Simulation summary

Q: What does r²SCAN+U give for LiLuMo3O8 in P63mc (temperature: 300)?
A: The lattice thermal conductivity in its best direction at 300 K by the Boltzmann equation in r2SCAN+U is 8.46 W/(m K), the mean lattice thermal conductivity with one isotope of each element at 300 K by the Boltzmann equation in r2SCAN+U is 7.55 W/(m K), the share of the heat-carrying phonons' scattering that is by four-phonon collisions at 300 K by the Boltzmann equation in r2SCAN+U is 2.9 %, the free path beyond which half of the heat is carried at 300 K by the Boltzmann equation in r2SCAN+U is 61.1 nm, the lattice thermal conductivity along a at 300 K by the Boltzmann equation in r2SCAN+U is 8.46 W/(m K) and the lattice thermal conductivity along b at 300 K by the Boltzmann equation in r2SCAN+U is 8.46 W/(m K).

Q: What does r²SCAN+U give for Rb3CuO3 in P21/c (temperature: 300)?
A: The lattice thermal conductivity in its best direction at 300 K by the Boltzmann equation in r2SCAN+U is 1.01 W/(m K), the mean lattice thermal conductivity with one isotope of each element at 300 K by the Boltzmann equation in r2SCAN+U is 0.85 W/(m K), the share of the heat-carrying phonons' scattering that is by four-phonon collisions at 300 K by the Boltzmann equation in r2SCAN+U is 15.0 %, the free path beyond which half of the heat is carried at 300 K by the Boltzmann equation in r2SCAN+U is 7.5 nm, the lattice thermal conductivity along a at 300 K by the Boltzmann equation in r2SCAN+U is 0.82 W/(m K) and the lattice thermal conductivity along b at 300 K by the Boltzmann equation in r2SCAN+U is 0.91 W/(m K).

Task: estimate the r²SCAN+U result for monoclinic B2CoCu2O6 in P21/c (remark: without scattering by spins).
Answer: lattice thermal conductivity in its best direction at 300 K by the Boltzmann equation in r2SCAN+U 5.40 W/(m K) and mean lattice thermal conductivity with one isotope of each element at 300 K by the Boltzmann equation in r2SCAN+U 4.06 W/(m K)

Q: What does r²SCAN+U give for rhombohedral MnO6PtRh2 in R3 (temperature: 300) (remark: without scattering by spins)?
A: The lattice thermal conductivity in its best direction at 300 K by the Boltzmann equation in r2SCAN+U is 22.94 W/(m K), the mean lattice thermal conductivity with one isotope of each element at 300 K by the Boltzmann equation in r2SCAN+U is 21.92 W/(m K), the lattice thermal conductivity along a at 300 K by the Boltzmann equation in r2SCAN+U is 22.94 W/(m K), the lattice thermal conductivity along b at 300 K by the Boltzmann equation in r2SCAN+U is 22.94 W/(m K) and the lattice thermal conductivity along c at 300 K by the Boltzmann equation in r2SCAN+U is 19.75 W/(m K).